{"formula": "Bi2GeO5", "sg": "C2/c", "case": "conduction-band electrons", "xc": "r2SCAN + spin-orbit coupling", "highest power factor normalised by the relaxation time at 300 K [×10¹⁰ W/(m K² s)]": 6.7, "highest power factor normalised by the relaxation time at 600 K [×10¹⁰ W/(m K² s)]": 10}
{"formula": "O4Sc2Sr", "sg": "Fd-3m", "case": "conduction-band electrons", "xc": "r2SCAN + spin-orbit coupling", "highest power factor normalised by the relaxation time at 300 K [×10¹⁰ W/(m K² s)]": 7.9, "highest power factor normalised by the relaxation time at 600 K [×10¹⁰ W/(m K² s)]": 22, "highest power factor normalised by the relaxation time at 900 K [×10¹⁰ W/(m K² s)]": 38}
{"formula": "Li4SrN2", "sg": "I41/amd", "case": "electrons", "xc": "r2SCAN + spin-orbit coupling", "(PF/τ)_max (300 K, abs(S) ≥ 100 μV/K) [×10¹⁰ W/(m K² s)]": 2.3, "(PF/τ)_max (600 K, abs(S) ≥ 100 μV/K) [×10¹⁰ W/(m K² s)]": 6.4, "(PF/τ)_max (900 K, abs(S) ≥ 100 μV/K) [×10¹⁰ W/(m K² s)]": 20}
{"formula": "ordered In0.5Ga1.5O3", "sg": "P-1", "case": "conduction-band electrons", "xc": "HSE06 + spin-orbit coupling", "highest power factor normalised by the relaxation time at 300 K [×10¹⁰ W/(m K² s)]": 2.1, "highest power factor normalised by the relaxation time at 600 K [×10¹⁰ W/(m K² s)]": 5.9, "highest power factor normalised by the relaxation time at 900 K [×10¹⁰ W/(m K² s)]": 11}
{"formula": "CN2O2Y2", "sg": "P-3m1", "case": "conduction-band electrons", "xc": "r2SCAN + spin-orbit coupling", "highest power factor normalised by the relaxation time at 300 K [×10¹⁰ W/(m K² s)]": 7.2, "highest power factor normalised by the relaxation time at 600 K [×10¹⁰ W/(m K² s)]": 21, "highest power factor normalised by the relaxation time at 900 K [×10¹⁰ W/(m K² s)]": 36}
{"formula": "Ag2HgO4Si", "sg": "Fmm2", "case": "free holes", "xc": "HSE06 + spin-orbit coupling", "highest power factor normalised by the relaxation time at 300 K [×10¹⁰ W/(m K² s)]": 16, "highest power factor normalised by the relaxation time at 600 K [×10¹⁰ W/(m K² s)]": 31, "highest power factor normalised by the relaxation time at 900 K [×10¹⁰ W/(m K² s)]": 36}
{"formula": "Al2Te5", "sg": "I4/m", "case": "conduction-band electrons", "xc": "HSE06 + spin-orbit coupling", "(PF/τ)_max (300 K, abs(S) ≥ 100 μV/K) [×10¹⁰ W/(m K² s)]": 6.2}
{"formula": "Ag2BeGeSe4", "sg": "I-4", "case": "free holes", "xc": "r2SCAN + spin-orbit coupling", "remark": "The undoped crystal's own electrons and holes change the coefficient by 10 μV/K or more up to 10¹⁸ per cm³ at 900 K, and the second set's often at heavier doping and lower temperature too. Those values hang on the gap, and on giving electrons and holes the same relaxation time. r2SCAN usually makes a gap too narrow. HSE06 gives these bands a gap of 1.63 eV", "(PF/τ)_max (300 K, abs(S) ≥ 100 μV/K) [×10¹⁰ W/(m K² s)]": 22}
{"formula": "AlNO2Zn2", "sg": "Cmc21", "case": "conduction-band electrons", "xc": "r2SCAN + spin-orbit coupling", "highest power factor normalised by the relaxation time at 300 K [×10¹⁰ W/(m K² s)]": 2.1, "highest power factor normalised by the relaxation time at 600 K [×10¹⁰ W/(m K² s)]": 5.9, "highest power factor normalised by the relaxation time at 900 K [×10¹⁰ W/(m K² s)]": 11}
{"formula": "S2TeZn3", "sg": "Cc", "case": "free holes", "xc": "r2SCAN + spin-orbit coupling", "(PF/τ)_max (300 K, abs(S) ≥ 100 μV/K) [×10¹⁰ W/(m K² s)]": 6.3}
{"formula": "alpha-Na2O4U", "case": "free holes", "xc": "r2SCAN + spin-orbit coupling", "highest power factor normalised by the relaxation time at 300 K [×10¹⁰ W/(m K² s)]": 6.6, "highest power factor normalised by the relaxation time at 600 K [×10¹⁰ W/(m K² s)]": 14, "highest power factor normalised by the relaxation time at 900 K [×10¹⁰ W/(m K² s)]": 18}
{"formula": "B5H2InO10", "sg": "C2", "case": "free holes", "xc": "HSE06 + spin-orbit coupling", "remark": "The holes are so heavy that they may hop rather than move in bands, which the calculation assumes", "highest power factor normalised by the relaxation time at 300 K [×10¹⁰ W/(m K² s)]": 13, "highest power factor normalised by the relaxation time at 600 K [×10¹⁰ W/(m K² s)]": 14, "highest power factor normalised by the relaxation time at 900 K [×10¹⁰ W/(m K² s)]": 15}
{"formula": "orthorhombic Cu2GeSe3", "sg": "Imm2", "case": "free holes", "xc": "r2SCAN + spin-orbit coupling", "remark": "The undoped crystal's own electrons and holes change the coefficient by 10 μV/K or more up to 10²¹ per cm³ at 300 K, up to 10²¹ at 600 K and up to 10²¹ at 900 K, and the second set's often at heavier doping and lower temperature too. Those values, of which some even have their sign reversed, hang on the overlap, and on giving electrons and holes the same relaxation time. r2SCAN can close a real gap", "highest power factor normalised by the relaxation time at 300 K [×10¹⁰ W/(m K² s)]": 2.3, "highest power factor normalised by the relaxation time at 600 K [×10¹⁰ W/(m K² s)]": 7.9, "highest power factor normalised by the relaxation time at 900 K [×10¹⁰ W/(m K² s)]": 12}
{"formula": "In2MgO6Sn", "sg": "R3", "case": "conduction-band electrons", "xc": "r2SCAN + spin-orbit coupling", "highest power factor normalised by the relaxation time at 300 K [×10¹⁰ W/(m K² s)]": 2.0, "highest power factor normalised by the relaxation time at 600 K [×10¹⁰ W/(m K² s)]": 5.7, "highest power factor normalised by the relaxation time at 900 K [×10¹⁰ W/(m K² s)]": 10}
{"formula": "cristobalite-type AsBO4", "sg": "I-4", "case": "free holes", "xc": "HSE06 + spin-orbit coupling", "highest power factor normalised by the relaxation time at 300 K [×10¹⁰ W/(m K² s)]": 33, "highest power factor normalised by the relaxation time at 600 K [×10¹⁰ W/(m K² s)]": 48, "highest power factor normalised by the relaxation time at 900 K [×10¹⁰ W/(m K² s)]": 45}
{"formula": "Ba(ClO4)2·3H2O", "sg": "P63/m", "case": "holes", "xc": "HSE06 + spin-orbit coupling", "remark": "The holes are so heavy that they may hop rather than move in bands, which the calculation assumes", "highest power factor normalised by the relaxation time at 300 K [×10¹⁰ W/(m K² s)]": 11}
{"formula": "InSiTe", "sg": "R-3m", "case": "electrons", "xc": "r2SCAN + spin-orbit coupling", "remark": "The undoped crystal's own electrons and holes change the coefficient by 10 μV/K or more up to 10¹⁸ per cm³ at 600 K and up to 10¹⁹ at 900 K, and the second set's often at heavier doping and lower temperature too. Those values hang on the gap, and on giving electrons and holes the same relaxation time. r2SCAN usually makes a gap too narrow. HSE06 gives these bands a gap of 0.78 eV", "(PF/τ)_max (300 K, abs(S) ≥ 100 μV/K) [×10¹⁰ W/(m K² s)]": 16}
{"formula": "2H-LiNbS2", "case": "conduction-band electrons", "xc": "HSE06 + spin-orbit coupling", "highest power factor normalised by the relaxation time at 300 K [×10¹⁰ W/(m K² s)]": 18, "highest power factor normalised by the relaxation time at 600 K [×10¹⁰ W/(m K² s)]": 54, "highest power factor normalised by the relaxation time at 900 K [×10¹⁰ W/(m K² s)]": 88}
{"formula": "ordered Ga0.75Al0.25N", "sg": "Cm", "case": "conduction-band electrons", "xc": "HSE06 + spin-orbit coupling", "highest power factor normalised by the relaxation time at 300 K [×10¹⁰ W/(m K² s)]": 2.0, "highest power factor normalised by the relaxation time at 600 K [×10¹⁰ W/(m K² s)]": 5.5, "highest power factor normalised by the relaxation time at 900 K [×10¹⁰ W/(m K² s)]": 9.8}
{"formula": "SSb2Se2", "sg": "R-3m", "case": "free holes", "xc": "HSE06 + spin-orbit coupling", "(PF/τ)_max (300 K, abs(S) ≥ 100 μV/K) [×10¹⁰ W/(m K² s)]": 1.6}
{"formula": "orthorhombic inverse perovskite OSiSr3", "case": "free holes", "xc": "HSE06 + spin-orbit coupling", "highest power factor normalised by the relaxation time at 300 K [×10¹⁰ W/(m K² s)]": 9.1, "highest power factor normalised by the relaxation time at 600 K [×10¹⁰ W/(m K² s)]": 23, "highest power factor normalised by the relaxation time at 900 K [×10¹⁰ W/(m K² s)]": 33}
{"formula": "Li4TiO4", "sg": "Cmcm", "case": "electrons", "xc": "HSE06 + spin-orbit coupling", "remark": "The electrons are so heavy that they may hop rather than move in bands, which the calculation assumes", "highest power factor normalised by the relaxation time at 300 K [×10¹⁰ W/(m K² s)]": 10, "highest power factor normalised by the relaxation time at 600 K [×10¹⁰ W/(m K² s)]": 12, "highest power factor normalised by the relaxation time at 900 K [×10¹⁰ W/(m K² s)]": 12}
{"formula": "Na2O3Ti", "sg": "C2/c", "case": "free holes", "xc": "r2SCAN + spin-orbit coupling", "highest power factor normalised by the relaxation time at 300 K [×10¹⁰ W/(m K² s)]": 16, "highest power factor normalised by the relaxation time at 600 K [×10¹⁰ W/(m K² s)]": 27, "highest power factor normalised by the relaxation time at 900 K [×10¹⁰ W/(m K² s)]": 29}
{"formula": "chalcopyrite AgAlTe2", "case": "conduction-band electrons", "xc": "HSE06 + spin-orbit coupling", "(PF/τ)_max (300 K, abs(S) ≥ 100 μV/K) [×10¹⁰ W/(m K² s)]": 1.5, "(PF/τ)_max (600 K, abs(S) ≥ 100 μV/K) [×10¹⁰ W/(m K² s)]": 4.0}
{"formula": "Ca2MgO3", "sg": "P-3m1", "case": "free holes", "xc": "HSE06 + spin-orbit coupling", "(PF/τ)_max (300 K, abs(S) ≥ 100 μV/K) [×10¹⁰ W/(m K² s)]": 13}
{"formula": "Na2TeO3", "sg": "P21/c", "case": "holes", "xc": "HSE06 + spin-orbit coupling", "highest power factor normalised by the relaxation time at 300 K [×10¹⁰ W/(m K² s)]": 6.8, "highest power factor normalised by the relaxation time at 600 K [×10¹⁰ W/(m K² s)]": 14, "highest power factor normalised by the relaxation time at 900 K [×10¹⁰ W/(m K² s)]": 20}
{"formula": "Br10NiY6", "sg": "P-1", "case": "free holes", "xc": "HSE06 + spin-orbit coupling", "highest power factor normalised by the relaxation time at 300 K [×10¹⁰ W/(m K² s)]": 7.7, "highest power factor normalised by the relaxation time at 600 K [×10¹⁰ W/(m K² s)]": 12, "highest power factor normalised by the relaxation time at 900 K [×10¹⁰ W/(m K² s)]": 13}
{"formula": "Ga7AlSb8", "sg": "F-43m", "case": "holes", "xc": "HSE06 + spin-orbit coupling", "highest power factor normalised by the relaxation time at 300 K [×10¹⁰ W/(m K² s)]": 4.3, "highest power factor normalised by the relaxation time at 600 K [×10¹⁰ W/(m K² s)]": 16, "highest power factor normalised by the relaxation time at 900 K [×10¹⁰ W/(m K² s)]": 32}
{"formula": "cubic perovskite AlO3Pr", "case": "conduction-band electrons", "xc": "r2SCAN + spin-orbit coupling", "highest power factor normalised by the relaxation time at 300 K [×10¹⁰ W/(m K² s)]": 5.4, "highest power factor normalised by the relaxation time at 600 K [×10¹⁰ W/(m K² s)]": 15, "highest power factor normalised by the relaxation time at 900 K [×10¹⁰ W/(m K² s)]": 27}
{"formula": "Ba6HfO8", "sg": "Fm-3m", "case": "conduction-band electrons", "xc": "HSE06 + spin-orbit coupling", "(PF/τ)_max (300 K, abs(S) ≥ 100 μV/K) [×10¹⁰ W/(m K² s)]": 3.1, "(PF/τ)_max (600 K, abs(S) ≥ 100 μV/K) [×10¹⁰ W/(m K² s)]": 26}
{"formula": "cubic Dy2O3", "case": "free holes", "xc": "r2SCAN + spin-orbit coupling", "remark": "The holes are so heavy that they may hop rather than move in bands, which the calculation assumes", "highest power factor normalised by the relaxation time at 300 K [×10¹⁰ W/(m K² s)]": 13, "highest power factor normalised by the relaxation time at 600 K [×10¹⁰ W/(m K² s)]": 15, "highest power factor normalised by the relaxation time at 900 K [×10¹⁰ W/(m K² s)]": 16}
{"formula": "ScSiTe3", "sg": "P-31m", "case": "electrons", "xc": "HSE06 + spin-orbit coupling", "highest power factor normalised by the relaxation time at 300 K [×10¹⁰ W/(m K² s)]": 12, "highest power factor normalised by the relaxation time at 600 K [×10¹⁰ W/(m K² s)]": 28, "highest power factor normalised by the relaxation time at 900 K [×10¹⁰ W/(m K² s)]": 41}